First-principles data

Li2S (110) on a LaVO4 (010) substrate, fit 2 was studied in r²SCAN+rVV10 with HSE06 band edges, where its valence-band offset (Li2S minus LaVO4) equals 2.35 eV and its conduction-band offset (Li2S minus LaVO4) equals 1.56 eV.
tetragonal BaTiO3 (110) on a MgAl2O4 (110) substrate was studied in r²SCAN+rVV10 with HSE06 band edges, where its valence-band offset (BaTiO3 minus MgAl2O4) equals 0.51 eV and its conduction-band offset (BaTiO3 minus MgAl2O4) equals -3.47 eV.
Within r²SCAN+rVV10 with HSE06 band edges, Al5C3N (0001) on a hexagonal BN (0001) substrate is found to have a valence-band offset (Al5C3N minus BN) of 2.15 eV and a conduction-band offset (Al5C3N minus BN) of -1.07 eV.
I-42d CdSnP2(110) on F-43m CuI(110) was studied in r²SCAN+rVV10 with HSE06 band edges (remark: not checked against measurements), where its valence-band offset (CdSnP2 minus CuI) equals -0.10 eV and its conduction-band offset (CdSnP2 minus CuI) equals -1.46 eV.
P-4m2 AlGaAs2(100) [zincblende (110)] on Immm RbO(001) was studied in r²SCAN+rVV10 with HSE06 band edges, where its valence-band offset (AlGaAs2 minus RbO) equals -0.52 eV and its conduction-band offset (AlGaAs2 minus RbO) equals -2.27 eV.
Within r²SCAN+rVV10 with HSE06 band edges, AgInS2 (101) on a LaP (100) substrate is found to have a valence-band offset (AgInS2 minus LaP) of -1.10 eV and a conduction-band offset (AgInS2 minus LaP) of 0.28 eV.
rhombohedral InSe (0001) on a La4Ti3O12 (01-12) substrate was studied in r²SCAN+rVV10 with HSE06 band edges, where its valence-band offset (InSe minus La4Ti3O12) equals 0.03 eV and its conduction-band offset (InSe minus La4Ti3O12) equals -3.34 eV.
Within r²SCAN+rVV10 with HSE06 band edges, Hf2N2S (0001) on an As2Te3 (001) substrate is found to have a valence-band offset (Hf2N2S minus As2Te3) of -1.07 eV and a conduction-band offset (Hf2N2S minus As2Te3) of 0.02 eV.